DFT results

With r2SCAN+U+rVV10, we obtain for triclinic KCrSn2Br8 in P-1 a mean Bader charge (K) of 0.87 e, a mean Bader charge (Cr) of 1.48 e, a mean Bader charge (Sn) of 1.20 e and a mean Bader charge (Br) of -0.60 e.
Calculations on tetragonal Ti4CoGa3 in P4/mmm with r²SCAN yield a mean Bader charge (Ti) of 1.05 e, a mean Bader charge (Co) of -1.30 e and a mean Bader charge (Ga) of -0.97 e.
Calculations on monoclinic La11Co4In9 in P2/m with r²SCAN yield a mean Bader charge (La) of 1.18 e, a mean Bader charge (Co) of -0.99 e and a mean Bader charge (In) of -1.01 e.
Calculations on triclinic BaAg2PuCl8 in P-1 with r2SCAN+U yield a mean Bader charge (Ag) of 0.60 e, a mean Bader charge (Ba) of 1.66 e, a mean Bader charge (Pu) of 2.27 e and a mean Bader charge (Cl) of -0.64 e.
With r²SCAN, we obtain for Ti6MoNi5 in Immm a mean Bader charge (Ti) of 1.29 e, a mean Bader charge (Mo) of -1.19 e and a mean Bader charge (Ni) of -1.31 e.
With r2SCAN+U, we obtain for monoclinic Bi2ScCrO6 in P2_1/c a mean Bader charge (Bi) of 1.93 e, a mean Bader charge (Sc) of 2.08 e, a mean Bader charge (Cr) of 1.88 e and a mean Bader charge (O) of -1.30 e.
Calculations on tetragonal Rb3FeCl5 in I422 with r2SCAN+U+rVV10 yield a mean Bader charge (Rb) of 0.87 e, a mean Bader charge (Fe) of 1.30 e and a mean Bader charge (Cl) of -0.78 e.
Calculations on triclinic C18H9F4N3O4 in P-1 with r2SCAN+rVV10 yield a mean Bader charge (C) of 0.38 e, a mean Bader charge (O) of -1.18 e, a mean Bader charge (N) of -0.14 e and a mean Bader charge (F) of -0.67 e.
With r²SCAN, we obtain for monoclinic Zr2Cr3Si4 in P2_1/c a mean Bader charge (Zr) of 1.42 e, a mean Bader charge (Cr) of 0.46 e and a mean Bader charge (Si) of -1.06 e.
With r²SCAN, we obtain for tetragonal YPd8Ga4 in I4/mmm a mean Bader charge (Y) of 1.86 e, a mean Bader charge (Pd) of -0.47 e and a mean Bader charge (Ga) of 0.48 e.
Calculations on HfTa3C2 in P-3m1 with r²SCAN yield a mean Bader charge (Hf) of 1.51 e, a mean Bader charge (Ta) of 0.85 e and a mean Bader charge (C) of -2.04 e.
With r²SCAN, we obtain for LiBeBO3 in P-1 a mean Bader charge (Li) of 0.90 e, a mean Bader charge (Be) of 1.76 e, a mean Bader charge (B) of 2.42 e and a mean Bader charge (O) of -1.70 e.
With r²SCAN, we obtain for monoclinic Sr3W2O9 in C2/c a mean Bader charge (Sr) of 1.66 e, a mean Bader charge (W) of 3.08 e and a mean Bader charge (O) of -1.24 e.
Calculations on orthorhombic LaMg14Ni in Amm2 with r²SCAN yield a mean Bader charge (La) of 0.55 e and a mean Bader charge (Ni) of -3.62 e.
With r²SCAN, we obtain for rhombohedral Am6ReO12 in R-3 a mean Bader charge (Am) of 2.09 e, a mean Bader charge (Re) of 2.65 e and a mean Bader charge (O) of -1.27 e.
Calculations on orthorhombic LiEuGe2 in Pnma with r²SCAN yield a mean Bader charge (Li) of 0.85 e, a mean Bader charge (Eu) of 1.32 e and a mean Bader charge (Ge) of -1.09 e.
Calculations on cubic TiCoIrGa in F-43m with r²SCAN yield a mean Bader charge (Ti) of 1.49 e, a mean Bader charge (Co) of -0.18 e, a mean Bader charge (Ir) of -1.71 e and a mean Bader charge (Ga) of 0.39 e.
Calculations on BaYVO4 in Pnma with r2SCAN+U yield a mean Bader charge (Ba) of 1.55 e, a mean Bader charge (Y) of 2.18 e, a mean Bader charge (V) of 1.88 e and a mean Bader charge (O) of -1.40 e.
With r²SCAN, we obtain for tetragonal Ba5AgAu2 in I4/mcm a mean Bader charge (Ba) of 0.96 e, a mean Bader charge (Ag) of -1.66 e and a mean Bader charge (Au) of -1.54 e.
With r²SCAN, we obtain for LaAg3Zn2 in Cmcm a mean Bader charge (La) of 1.53 e, a mean Bader charge (Ag) of -0.54 e and a mean Bader charge (Zn) of 0.04 e.
Calculations on monoclinic C7H6BNO2 in P2_1/c with r2SCAN+rVV10 yield a mean Bader charge (C) of 0.04 e, a mean Bader charge (H) of 0.27 e, a mean Bader charge (B) of 2.31 e, a mean Bader charge (O) of -1.45 e and a mean Bader charge (N) of -1.34 e.
Calculations on Y2Au3Zn4Al in P-4m2 with r²SCAN yield a mean Bader charge (Y) of 1.79 e, a mean Bader charge (Au) of -1.44 e, a mean Bader charge (Zn) of -0.10 e and a mean Bader charge (Al) of 1.13 e.
Calculations on monoclinic Cs2HgCd2Se4 in C2/m with r2SCAN+rVV10 yield a mean Bader charge (Cs) of 0.79 e, a mean Bader charge (Hg) of 0.46 e, a mean Bader charge (Cd) of 0.76 e and a mean Bader charge (Se) of -0.89 e.
Calculations on monoclinic Ca2NiN2 in C2/m with r²SCAN yield a mean Bader charge (Ca) of 1.42 e, a mean Bader charge (Ni) of 0.36 e and a mean Bader charge (N) of -1.60 e.
Calculations on UNiB4 in I4/mmm with r²SCAN yield a mean Bader charge (U) of 1.79 e, a mean Bader charge (Ni) of -0.08 e and a mean Bader charge (B) of -0.43 e.
With r²SCAN, we obtain for tetragonal HfNbCu2Sn4 in P4mm a mean Bader charge (Hf) of 1.39 e, a mean Bader charge (Nb) of 0.81 e, a mean Bader charge (Cu) of -0.29 e and a mean Bader charge (Sn) of -0.40 e.
Calculations on CsRbSiTeSeS in C2/m with r2SCAN+rVV10 yield a mean Bader charge (Cs) of 0.80 e, a mean Bader charge (Rb) of 0.81 e, a mean Bader charge (Si) of 2.06 e, a mean Bader charge (Te) of -0.92 e, a mean Bader charge (Se) of -1.32 e and a mean Bader charge (S) of -1.42 e.
Calculations on ZnGaBi in F-43m with r²SCAN yield a mean Bader charge (Zn) of 0.10 e, a mean Bader charge (Ga) of 0.09 e and a mean Bader charge (Bi) of -0.19 e.
With r²SCAN, we obtain for trigonal Rb3Pb2PaO6 in P-3m1 a mean Bader charge (Rb) of 0.83 e, a mean Bader charge (Pb) of 1.11 e, a mean Bader charge (Pa) of 2.94 e and a mean Bader charge (O) of -1.27 e.
Calculations on 1T-RhTe2 in P-3m1 with r2SCAN+rVV10 yield a mean Bader charge (Rh) of -0.22 e and a mean Bader charge (Te) of 0.11 e.
Calculations on Ni6SnGe in P-6m2 with r²SCAN yield a mean Bader charge (Ni) of -0.12 e, a mean Bader charge (Sn) of 0.57 e and a mean Bader charge (Ge) of 0.15 e.
With r2SCAN+rVV10, we obtain for orthorhombic C5H5CuN4 in Pca2_1 a mean Bader charge (Cu) of 0.78 e, a mean Bader charge (C) of 0.69 e, a mean Bader charge (N) of -1.36 e and a mean Bader charge (H) of 0.24 e.